First-principles data

According to DFT-HSE06, Ti2TaNbC4 (Pmm2) has a cell volume V of 84.11 Å³ and a number of formula units Z of 1.

At the DFT-PBE level, Be2InN2Cl (P-6m2) shows a cell volume V of 68.17 Å³, a number of formula units Z of 1 and a volume per atom of 11.36 Å³.

According to MACE-MPA-0 (machine-learned potential), SrCo2Ga5 (Immm) has a cell volume V (16 atoms) of 285.2 Å³.

According to DFT-HSE06, Au4Ag3In2 (C2/m) has a cell volume V of 331.4 Å³, a number of formula units Z of 2 and a volume per atom of 18.41 Å³.

At the DFT-PBEsol level, MoNbN (P3m1) shows a cell volume V of 38.24 Å³, a number of formula units Z of 1 and a volume per atom of 12.75 Å³.

According to PBE+U, CsTiV2O7 (P2/c) has a cell volume V of 314.8 Å³ and a number of atoms in the cell of 22.

At the DFT-HSE06 level, HfZr2C3 (P3m1) shows a cell volume V of 97.13 Å³ and a number of atoms in the cell of 6.

At the DFT-r2SCAN level, La3OS2 (P-3m1) shows a cell volume V (6 atoms) of 134.8 Å³ and a volume per atom of 22.46 Å³.

According to AM05, NaBaCdBi (F-43m) has a cell volume V of 527.2 Å³ and a number of atoms in the cell of 16.

At the GFN1-xTB (tight binding) level, ordered Ga0.5Al0.5As0.25P0.75 (Pm) shows a cell volume V of 176.2 Å³ and a number of atoms in the cell of 8.

At the DFT-r2SCAN level, NaCu4Te3 (P-6m2) shows a cell volume V (Z = 1) of 177.0 Å³ and a volume per atom of 22.13 Å³.

According to r2SCAN+rVV10, K3SbSe4 (I-43m) has a cell volume V (Z = 2) of 497.4 Å³.